{"formula": "delafossite CoPdO2", "sg": "#166", "xc": "DFT-HSE06", "unit cell volume (hexagonal axes) [Å³]": 121.8, "number of formula units Z": 3}
{"formula": "Zn4HgS3Te2", "sg": "#160", "xc": "DFT-PBEsol", "remark": "doubtful: the k-mesh, or the interpolation on it, may be too coarse", "cell volume (hexagonal axes) [Å³]": 717.9, "number of formula units Z": 3}